First-principles data

Crystal; Method; Remark; Phonon entropy at 300 K [k_B per atom]; Vibrational zero-point energy [meV atom⁻¹]
amorphous Hf22.4Al10.2Zr2.5O65; r2SCAN+rVV10; a learned potential made the glass; 2.21; 73.6
a-Ta2O5-SiO2 (molar ratio 42.9:57.1); r2SCAN+rVV10; a learned potential made the glass; 2.16; 84.0
amorphous IGZO (In:Ga:Zn = 56:24:20); r2SCAN+rVV10; a learned potential made the glass; 2.67; 62.0
amorphous IGO (In:Ga = 79:21); r2SCAN+rVV10; a learned potential made the glass; 2.63; 62.0